DFT results

Calculations on InRh4Ti2Hf (C2/m) with r2SCAN meta-GGA yield a unit cell volume (Z = 2) of 252.7 Å³ and a volume per atom of 15.79 Å³. With r²SCAN+rVV10, we obtain for Cd8S7Se (P3m1) a unit cell volume of 407.0 Å³ and a number of formula units Z of 1. With r²SCAN+D3, we obtain for Sr3V2O8 (R-3m) a unit cell volume (hexagonal axes, 39 atoms) of 540.9 Å³. With DFT (PBE), we obtain for ordered Ba0.5Ca0.5MnO3 (P4/mmm) (remark: not the ground state) a unit cell volume (10 atoms) of 114.4 Å³. Calculations on HgSnCs2Br6 (R-3) with DFT (PBEsol) yield a unit cell volume (hexagonal axes, Z = 3) of 1072 Å³ and a volume per atom of 35.72 Å³. With r²SCANh, we obtain for Mn2BaSb2 (I4/mmm) a unit cell volume (Z = 2) of 287.5 Å³ and a volume per atom of 28.75 Å³. Calculations on Ra2PbMoO6 (R-3) with r2SCAN meta-GGA yield a unit cell volume (hexagonal axes, 30 atoms) of 499.5 Å³. With r2SCAN meta-GGA, we obtain for InRuSc (I4mm) a unit cell volume of 108.5 Å³ and a number of formula units Z of 2. With r2SCAN meta-GGA, we obtain for Nb2Hf2C3N (Pmmm) a unit cell volume (Z = 1) of 93.50 Å³. With HSE06 hybrid DFT, we obtain for GaRuGe (F-43m) a unit cell volume (Z = 4) of 198.8 Å³ and a volume per atom of 16.56 Å³. Calculations on Ga4Cd2Y3Si2 (P-3m1) with r2SCAN meta-GGA yield a unit cell volume (11 atoms) of 236.7 Å³ and a volume per atom of 21.52 Å³. Calculations on InMg2BaSi (I4mm) with r2SCAN meta-GGA yield a unit cell volume (Z = 2) of 267.7 Å³. With r²SCAN+rVV10, we obtain for GaNiRhZr (F-43m) a unit cell volume of 236.0 Å³ and a number of formula units Z of 4. Calculations on silver cadmium iodide (I-42m) with B3LYP+SOC yield a unit cell volume of 609.5 Å³ and a number of formula units Z of 2. With DFT (PBE), we obtain for Ga7N3As3Bi (R3m) a unit cell volume (hexagonal axes) of 810.1 Å³ and a number of formula units Z of 3. Calculations on SnAuF3 (P3) with r²SCAN+rVV10 yield a unit cell volume (20 atoms) of 330.8 Å³.